GeSSe in P3m1 by rev-vdW-DF2 → cell volume 64.99 Å³, number of formula units Z 1
Ni3PtSe8 in R-3m by r²SCAN+rVV10 → cell volume (hexagonal axes) 724.0 Å³, number of formula units Z 3
orthorhombic Pb4SnS4Se in Imm2 by PET-OMat-S (machine-learned potential) → cell volume (Z = 2) 545.1 Å³
orthorhombic Fr2CuAgTiS4 in C222 by SCAN+rVV10 → cell volume (18 atoms) 479.2 Å³
Ti3Zn2In in Cmmm by DFT (PBEsol) → cell volume 192.4 Å³, number of atoms in the cell 12
tetragonal Ta2HfVN4 in P4mm by DFT (PBEsol) → cell volume (Z = 1) 82.56 Å³
trigonal AlInCr2O8 in P-3m1 by DFT (PBEsol) → cell volume 171.1 Å³, number of formula units Z 1, volume per atom 14.26 Å³
tetragonal HfHgGa2 in P4/mmm by MS-PBEl → cell volume (4 atoms) 72.04 Å³